First-principles data

Q: What does r2SCAN+U give for hexagonal Zn2Mo3O8 in P6_3mc, #186 (remark: signs depend on the cell's orientation)?
A: The piezoelectric strain coefficient (d15) is 2.2 pC/N, the piezoelectric strain coefficient (d31) is 0.4 pC/N and the piezoelectric strain coefficient (d33) is 0.1 pC/N.